Computed values

formula & space group & theory & ρλ [10⁻¹⁶ Ω m²] & ρ$_{0λ}$ along the optimal transport axis [10⁻¹⁶ Ω m²] & worst-axis ρλ product [10⁻¹⁶ Ω m²] & charge-current spin polarization P$_j$ (majority spin positive) [%] \\
\hline
Zr2Ir3Si5 & Ibam & r²SCAN & 34.9 & 22.8 & 76.7 & 0.00 \\